{"formula": "LuCuAs2(100)", "sg": "P4/nmm", "case": "5.7-Å-thick slab", "xc": "vdW-DF", "remark": "doubtful", "vacuum work function [eV]": 4.46}
{"formula": "Li2Hg2O2(O2)", "sg": "P-1", "xc": "DFT (r2SCAN)", "net magnetic moment μ [μB/atom]": 0.00}
{"formula": "Cs2Pd3USe6", "sg": "Fmmm", "xc": "r2SCAN+rVV10", "electron density-of-states effective mass [mₑ]": 1.7, "effective density of states in the conduction band at room temperature [per cm³]": 5.6e+19, "E(next same-spin CB) − E(lowest CB) [eV]": 0.09, "ΔE from CBM to opposite-spin CBM [eV]": 0.39, "effective hole mass [mₑ]": 2.6, "effective hole mass for density of states calculations [mₑ]": 1.4}
{"formula": "cubic perovskite strontium metasilicate", "case": "neutral Sr on the Si site, calculated in a cell of 40 atoms", "xc": "M11", "remark": "doubtful: the moment doesn't fit the electron count, so bands are partly filled on this k-mesh", "computed largest energy gap near the Fermi level [eV]": 8.372, "computed HOMO-LUMO gap [eV]": 0.000, "total spin magnetic moment of the cell [μ_B]": 0.500, "max. atomic spin moment m_s [μ_B]": 0.045}
{"formula": "NbMn2Pt", "sg": "P4/mmm", "xc": "DFT (r2SCAN)", "electronic density of states N(E_F) with SO coupling [per eV per atom]": 0.39, "E_coh with spin-orbit coupling [eV/atom]": 4.88}
{"formula": "a-Hf-Si-Al-O-N (cation ratio Hf:Si:Al = 66:21:13, N/(N+O) = 0.1)", "xc": "r2SCAN+rVV10", "remark": "a learned potential made the glass", "mass density [g/cm3]": 7.536, "tensile modulus [GPa]": 138.971, "avg. CN of cations": 5.614, "bond length averaged over all bonds [Å]": 2.017, "ΔE_f [eV/atom]": -3.266}
{"formula": "AgCu2AsO4", "sg": "P-1", "xc": "r2SCAN+rVV10", "ρ [g/cm3]": 6.14, "signed distance to the hull of all other phases (positive above) [meV atom⁻¹]": 128, "cohesion energy [eV/atom]": 4.02, "Fermi-level density of states [per eV per atom]": 0.19}
{"formula": "V4GeAsN2", "sg": "P-6m2", "xc": "DFT (r2SCAN)", "normalized volume derivative of the magnetic moment, (V/M)(dM/dV)": 3.97, "K [GPa]": 159}
{"formula": "Cr4Ir5Zn", "sg": "P4/mmm", "xc": "DFT (r2SCAN)", "maximum spin moment within an atomic sphere [μ_B]": 2.63}
{"formula": "RbK2Ag3P2", "sg": "R-3m", "xc": "r2SCAN+rVV10", "average volume per atom [Å³ per atom]": 26.2}
{"formula": "Ti3In", "sg": "P4/mmm", "xc": "PET-MAD-S 1.6 (machine-learned potential)", "remark": "doubtful: it relaxed to a cell whose proportions differ from the given one's by over 8%", "average volume per atom [Å³ per atom]": 18.1}
{"formula": "Ba12PtAu5", "sg": "C2/m", "xc": "r2SCAN+rVV10", "net magnetic moment μ [μB/atom]": 0.06}